Simulation summary

| Compound | Symmetry | Case | Functional | Result | lab value |
|---|---|---|---|---|---|
| zinc-blende CdTe | F-43m | - | TASK | computed direct band gap 1.904 eV | band gap 1.4 eV (298 K, direct) |
| ZnAl4As4S | R3m | -1.2% biaxial strain in the (0001) plane | GW (G₀W₀@r²SCAN) | computed direct band gap 2.495 eV | - |
| trigonal NaLiZnTe2 | P3m1 | - | HSE06 | computed direct band gap 1.771 eV; hole effective mass (harmonic mean over directions) 0.446 m₀ | - |
| rhombohedral Sc6YBiO12 | R-3 | - | LMBJ | computed direct band gap 3.608 eV | - |
| tetragonal K2CdSnS4 | I-4 | under 1 GPa pressure | PBEsol | computed direct band gap 1.802 eV | - |
| triclinic C4H5N3Se5 | P-1 | - | r²SCAN+rVV10 | computed direct band gap 1.350 eV | - |
| orthorhombic BaScCuSe3 | Cmcm | +3% strain along the [100] axis, no transverse cell relaxation | HSE06 | computed direct band gap 1.900 eV | - |
| CaO | P63/mmc | -0.75% biaxial strain in the (0001) plane | HISS | computed direct band gap 6.021 eV | unstrained CaO (NaCl type, Fm-3m): smallest direct gap 6.88 eV (single crystal, 2 K, direct gap at X point) |